Computed values

We ran Boltzmann equation in PET-MAD, on a structure that the potential relaxed and DFT didn't on Cd5Mg3Se16 in R-3 (temperature: 300) and found that its off-diagonal fraction κ_OD/κ_L at 300 K (phonon Boltzmann transport, MLFF) is 17.15 %, its MLIP-BTE ratio of four-phonon to total scattering for heat-conducting modes at T = 300 K is 7.0 %, its phonon MFP at 50% of cumulative κ_L at 300 K from the Boltzmann transport equation with an MLIP is 36.0 nm, its lattice contribution to the a-axis thermal conductivity at 300 K (MLFF + BTE) is 1.39 W m⁻¹ K⁻¹, its lattice thermal conductivity κ_b at 300 K from BTE calculations with an ML potential is 1.39 W m⁻¹ K⁻¹ and its c-axis phonon thermal conductivity κ_ph at T = 300 K (Boltzmann transport equation, MLFF) is 1.38 W m⁻¹ K⁻¹.
When HfS3Se5Sn3 in P3m1 is calculated with rVV10, the lowest ω_opt(Γ) (< 0 if imaginary) is 14.64 cm^-1.
When As2CoHf3Zr3 in P-62m is calculated with DFT-r2SCAN, the K_0 is 139 GPa.
When CoO4Sr2 (001) in I4/mmm is calculated with DFT-r2SCAN, the surface energy γ is 0.63 J/m².
We ran DFT-r2SCAN on H2Pu2SeTe in P-3m1 and found that its saturation magnetisation μ_0M_s is 1.01 T and its spin polarization of the density of states at the Fermi level is 100 %.
We ran DFT-r2SCAN on CuHo2O5Sr in Pnma and found that its energy separation to the next valence band of the same spin is 0.00 eV.
When Se5Ta in Cmcm is calculated with DFT (LDA), the average DOS within approximately ±0.4 eV of the Fermi level is 0.360 states/eV per atom.
We ran r2SCAN+rVV10 on Ba2SrTe3 in P-3m1 and found that its absolute value of eQV_zz/h at the strontium nucleus is 5.10 MHz and its highest NQR transition frequency for Sr is 0.850 MHz.
When Fe2GdGe2 in I4/mmm is calculated with DFT-r2SCAN, the Gd-5d N(E_F) per eV per Gd atom is 0.34, the Gd-4f N(E_F) per eV per Gd atom is 0.021, the Fe-3d N(E_F) per eV per Fe atom is 0.47, the Ge-4s N(E_F) per eV per Ge atom is 0.015 and the Ge-4p N(E_F) per eV per Ge atom is 0.14.
We ran DFT-r2SCAN on potassium yttrium polyphosphate in P21 and found that its largest longitudinal component of the piezoelectric stress tensor in any direction is 0.35 C m⁻², its piezoelectric coefficient d_33 maximized over crystal orientation is 5.1 pC/N, its maximum shear piezoelectric coefficient d is 7.5 pC/N, its magnitude of the piezoelectric charge constant under hydrostatic pressure is 3.5 pC/N, its piezoelectric voltage constant g_33 maximized over crystal orientation is 73.1 mV m/N and its highest electromechanical coupling constant K² (thickness mode) is 1.9 %.
When Mn2Se6Ta in C2/m is calculated with r2SCAN+rVV10 (remark: metallic, and in good metals electrons carry most of the heat), the bulk-to-shear modulus ratio is 1.63, the longitudinal elastic wave velocity (v_l) is 3.18 km s⁻¹, the transverse elastic wave velocity v_t is 1.84 km s⁻¹, the mean acoustic wave velocity is 2.05 km s⁻¹, the Θ_D is 218 K and the κ_min is 0.49 W m⁻¹ K⁻¹.
We ran DFT-r2SCAN on COSc2 in Pmmn and found that its lightness (L*) is 63, its color coordinate a* is 0.00, its CIE 1976 b* coordinate is 4 and its colour coordinate C* (CIELAB) is 4.
When cobalt sulfarsenide in P213 is calculated with DFT-r2SCAN, the average on-site force constant of Co is 255 N/m, the average on-site force constant of As is 224 N/m and the average on-site force constant of S is 211 N/m.
We ran DFT-r2SCAN on S6ScSr2U in P21/c and found that its largest sphere-integrated spin magnetic moment is 1.17 μB and its energy of the most stable non-altermagnetic spin configuration with respect to the most stable altermagnetic one is -0.8 meV per magnetic atom.
When Mo2O8PbTl2 in R-3m is calculated with DFT-r2SCAN, the Bader volume averaged over Tl sites is 26.7 Å^3, the Bader volume averaged over Pb sites is 21.9 Å^3, the Bader volume averaged over Mo sites is 11.1 Å^3 and the Bader volume averaged over O sites is 16.3 Å^3.
We ran DFT-r2SCAN on rock-salt CdS in Fm-3m (+4.5% uniaxial strain along [001], other dimensions held) and found that its lowest ω_opt(Γ) (< 0 if imaginary) is -30.60 cm^-1.
When interstitial Sn in Sn(IO3)4 in P-1 is calculated with DFT-HSE06 (remark: further charges may be stable), the (+4/+2) CTL above the VBM is 1.75 eV, the (+4/+2) CTL below the CBM is 2.45 eV, the (+2/0) CTL above the VBM is 2.31 eV and the (+2/0) CTL below the CBM is 1.90 eV.
We ran r2SCAN + spin-orbit coupling on AsO4Rh in I41md (remark: The undoped crystal's own electrons and holes change the coefficient by 10 μV/K or more up to 10¹⁹ per cm³ at 300 K, up to 10²⁰ at 600 K and up to 10²¹ at 900 K, and the second set's often at heavier doping and lower temperature too. Those values, of which some even have their sign reversed, hang on the gap, and on giving electrons and holes the same relaxation time. r2SCAN usually makes a gap too narrow. HSE06 gives these bands a gap of 1.50 eV) and found that its 300 K thermoelectric power (TEP) without doping is -289 uV/K, its 600 K thermoelectric power (TEP) without doping is -195 uV/K and its 900 K thermoelectric power (TEP) without doping is -165 uV/K.
We ran r2SCAN+rVV10 on glassy Se0.45Ge0.26Te0.22Ag0.07 (remark: a learned potential made the glass; its conductivities tend to be high) and found that its Cahill-Pohl lower limit to the thermal conductivity at 300 K is 0.29 W m⁻¹ K⁻¹, its high-temperature limit of the Cahill-Pohl minimum thermal conductivity is 0.29 W m⁻¹ K⁻¹, its speed of sound (longitudinal) is 2.43 km s⁻¹ and its transverse sound velocity is 1.31 km s⁻¹.
When (NS2)(AsF6) in C2/m is calculated with r2SCAN+rVV10 shifted to the HSE06 gap, the principal index of refraction at λ = 589 nm with vibration direction 25° from c is 1.53, the n (E ∥ b, λ = 589 nm) is 1.54 and the RI at 589 nm (vibration direction 26° from a) is 2.91.
When the (001) surface of Y3Ga4 in Immm is calculated with DFT-r2SCAN, the surface energy γ is 0.87 J/m².
When the (001) surface of LaYBi in I4/mmm (8.9 Å film) is calculated with DFT-PBEsol, the surface energy γ is 0.83 J/m².
When AlNi6Zr in P4/mmm (at 4 GPa) is calculated with EAM (force field), the lowest ω_opt(Γ) (< 0 if imaginary) is 123.9 cm^-1.
We ran DFT-r2SCAN on GeMoO4 in I41md and found that its saturation magnetisation μ_0M_s is 0.37 T and its spin polarization of the density of states at the Fermi level is 100 %.
When the TaGe2(0001) [P6222]/InGaSb2(100) [P-4m2] [zincblende (110)] interface is calculated with r2SCAN+rVV10 with HSE06 band edges (remark: this method failed a lab check: a barrier's change between two metals on one substrate), the φ_Bn is 0.06 eV and the φ_Bp is 0.06 eV.
When BaNi5Si3 in Cmcm is calculated with DFT-r2SCAN, the σ_abs/V for a small spherical nanoparticle in water at λ = 400–700 nm is 22 μm²/μm³ and the σ_abs/V for a small spherical nanoparticle in water at λ = 700–1350 nm is 5.3 μm²/μm³.
We ran r2SCAN+rVV10 on a freestanding sheet of At4MgSn in C2/m (2 layers) and found that its computed band gap is 1.89 eV.
When BN(0001) [P63/mmc] grown on TmOI(001) [P4/nmm] is calculated with r2SCAN+rVV10 with HSE06 band edges (remark: 4f levels left out), the VBO (BN relative to TmOI) is -0.0136 eV and the CBO (BN relative to TmOI) is 1.49 eV.
When the (311) surface of Ba2CdSeO6 in Fm-3m is calculated with DFT-r2SCAN (remark: may be polar), the surface energy γ is 1.23 J/m².
We ran HSE06 + spin-orbit coupling on electron transport in Al2MgN4Si in I-42m and found that its thermopower at 600 K for a doping level of 1e+18 cm⁻³ is -462 uV/K, its thermopower at 600 K for a doping level of 1e+19 cm⁻³ is -267 uV/K and its thermopower at 600 K for a doping level of 1e+20 cm⁻³ is -102 uV/K.
We ran DFT-r2SCAN on In12Mg2Sn5 in C2/m and found that its Sn 5p orbital occupancy per atom is 2.4 and its occupied Sn 5p band center relative to the Fermi level is -2.82 eV.
We ran r2SCAN with HSE06 band edges on a fluorine-site vacancy in FSSr in Cmce and found that its emission FWHM at 300 K for hole capture in charge state -2 is 0.61 eV.